DFT results

DFT-r2SCAN run on Al5 As3 Se3 (Pmm2) finished: hull distance = 6 meV per atom, cohesive energy = 3.90 eV atom⁻¹, crystallographic density Dx = 3.74 g/cc
DFT-r2SCAN run on B1 Cl4 K1 O12 S4 (Cc) finished: hull distance = 5 meV per atom, cohesive energy = 3.99 eV atom⁻¹, crystallographic density Dx = 2.04 g/cc
DFT-r2SCAN run on β-VO(PO4) (Pnma) finished: hull distance = 0.0 meV per atom, cohesive energy = 5.61 eV atom⁻¹, crystallographic density Dx = 3.23 g/cc
DFT-r2SCAN run on Cd4 S6 Si1 (Cc) finished: hull distance = 0.0 meV per atom, cohesive energy = 3.24 eV atom⁻¹, crystallographic density Dx = 4.32 g/cc; vs experimental value: density 4.446 g/cm³ (monoclinic, single crystal, X-ray density)
DFT-r2SCAN run on Cr2 K2 O8 Sr1 (R-3m) finished: hull distance = 0.0 meV per atom, cohesive energy = 4.90 eV atom⁻¹, crystallographic density Dx = 3.41 g/cc
DFT-r2SCAN run on Li3 N3 Np1 (Pm-3m) finished: hull distance = 0.0 meV per atom, cohesive energy = 4.43 eV atom⁻¹, crystallographic density Dx = 6.20 g/cc, formation energy with SOC = -1.106 eV atom⁻¹
DFT-r2SCAN run on Be1 H3 O5 P1 (Pna21) finished: hull distance = 12 meV per atom, cohesive energy = 4.76 eV atom⁻¹, crystallographic density Dx = 2.35 g/cc
r²SCAN+rVV10 run on Cd2 Cs1 K1 Sb2 (P-3m1) finished: hull distance = 21 meV per atom, cohesive energy = 2.16 eV atom⁻¹, crystallographic density Dx = 4.86 g/cc, formation energy with SOC = -0.507 eV atom⁻¹
r²SCAN+rVV10 run on Mg4ZnSe5 (R3m) finished: hull distance = 30 meV per atom, cohesive energy = 3.56 eV atom⁻¹, crystallographic density Dx = 3.66 g/cc
r²SCAN+U run on cebaite-(Ce) (Ba3Ce2(CO3)5F2) finished: hull distance = 1 meV per atom, crystallographic density Dx = 4.77 g/cc; vs experimental value: density 4.81 g/cm³ (cebaite-(Ce), monoclinic, calculated from X-ray cell)
r²SCAN+U run on Cu1 O8 P2 Sr2 (C2/m) finished: hull distance = 0.0 meV per atom, crystallographic density Dx = 3.85 g/cc
r²SCAN+rVV10 run on Cs1 Ge1 La1 S4 (P21/m) finished: hull distance = 0.0 meV per atom, cohesive energy = 4.61 eV atom⁻¹, crystallographic density Dx = 3.95 g/cc; vs experimental value: Cs1 Ge1 La1 S4 (orthorhombic): density 3.938 g/cm³ (single crystal, 100 K, X-ray density)
r²SCAN+rVV10 run on Ag1 Cl8 Cs1 In2 (R-3) finished: hull distance = 54 meV per atom, cohesive energy = 3.11 eV atom⁻¹, crystallographic density Dx = 3.65 g/cc
r²SCAN+U run on HgMn(SeO4)2 (C2/m) finished: hull distance = 28 meV per atom, crystallographic density Dx = 5.16 g/cc, formation energy with SOC = -0.999 eV atom⁻¹
r²SCAN+U run on Cu1 O1 (I4/m) finished: hull distance = 76 meV per atom, crystallographic density Dx = 5.76 g/cc; vs experimental value: Cu1 O1 (tenorite, C2/c): density 6.509 g/cm³ (299 K, X-ray density)
r²SCAN+rVV10 run on Li1 Se2 Sn1 Tl1 (C2/m) finished: hull distance = 29 meV per atom, cohesive energy = 3.29 eV atom⁻¹, crystallographic density Dx = 6.01 g/cc, formation energy with SOC = -0.690 eV atom⁻¹
r²SCAN+rVV10 run on Ga2 Mg1 Se6 Te1 (C2/c) finished: hull distance = 79 meV per atom, cohesive energy = 3.24 eV atom⁻¹, crystallographic density Dx = 5.11 g/cc, formation energy with SOC = -0.575 eV atom⁻¹
DFT-r2SCAN run on CuCr4RhSe8 (F-43m) finished: hull distance = 68 meV per atom, cohesive energy = 3.76 eV atom⁻¹, crystallographic density Dx = 5.90 g/cc
r²SCAN+rVV10 run on Cs2In6Ge3Te14 (P-3m1) finished: hull distance = 0.0 meV per atom, cohesive energy = 3.09 eV atom⁻¹, crystallographic density Dx = 5.22 g/cc, formation energy with SOC = -0.497 eV atom⁻¹; vs experimental value: density 5.3 g/cm³ (trigonal, X-ray density)
r²SCAN+rVV10 run on B1 F7 Ge2 (Pnma) finished: hull distance = 0.0 meV per atom, cohesive energy = 4.63 eV atom⁻¹, crystallographic density Dx = 3.57 g/cc
r²SCAN+rVV10 run on C2H8INS (P21/c) finished: hull distance = 73 meV per atom, cohesive energy = 3.60 eV atom⁻¹, crystallographic density Dx = 2.21 g/cc, formation energy with SOC = -0.254 eV atom⁻¹
r²SCAN+rVV10 run on K2 Pb1 Te6 Th2 (C2/m) finished: hull distance = 11 meV per atom, cohesive energy = 4.24 eV atom⁻¹, crystallographic density Dx = 5.68 g/cc, formation energy with SOC = -1.248 eV atom⁻¹
r²SCAN+rVV10 run on Rb3CmP2S8 (P21) finished: hull distance = 0.0 meV per atom, cohesive energy = 3.98 eV atom⁻¹, crystallographic density Dx = 3.69 g/cc, net magnetic moment = 7 μB per formula unit, formation energy with SOC = -1.240 eV atom⁻¹
r²SCAN+U run on Ge1 Na1 Np1 O5 (C2/c) finished: hull distance = 50 meV per atom, crystallographic density Dx = 5.88 g/cc
r²SCAN+rVV10 run on In1 Sb1 Se1 (Pm) finished: hull distance = 29 meV per atom, cohesive energy = 3.12 eV atom⁻¹, crystallographic density Dx = 5.23 g/cc, formation energy with SOC = -0.407 eV atom⁻¹
DFT-r2SCAN run on Cs3TeF8 (I-42m) finished: hull distance = 39 meV per atom, cohesive energy = 3.51 eV atom⁻¹, crystallographic density Dx = 4.70 g/cc, formation energy with SOC = -2.560 eV atom⁻¹
r²SCAN+rVV10 run on C14H12O2 (P-1) finished: hull distance = 175 meV per atom, cohesive energy = 5.20 eV atom⁻¹, crystallographic density Dx = 1.33 g/cc
DFT-r2SCAN run on KBaPuO4 (I4mm) finished: hull distance = 0.0 meV per atom, cohesive energy = 5.36 eV atom⁻¹, crystallographic density Dx = 6.37 g/cc, formation energy with SOC = -2.911 eV atom⁻¹
r²SCAN+U run on Cu1 Ge2 O7 Ra2 (P-421m) finished: hull distance = 21 meV per atom, crystallographic density Dx = 6.24 g/cc, formation energy with SOC = -2.218 eV atom⁻¹
DFT-r2SCAN run on K1 O3 Rb1 Te1 (P321) finished: hull distance = 0.0 meV per atom, cohesive energy = 3.69 eV atom⁻¹, crystallographic density Dx = 3.89 g/cc, formation energy with SOC = -1.619 eV atom⁻¹
r²SCAN+rVV10 run on BaAgAs (P63/mmc) finished: hull distance = 0.0 meV per atom, cohesive energy = 3.77 eV atom⁻¹, crystallographic density Dx = 6.49 g/cc
r²SCAN+rVV10 run on C24H12Br2O6 (P-1) finished: hull distance = 394 meV per atom, cohesive energy = 5.36 eV atom⁻¹, crystallographic density Dx = 1.90 g/cc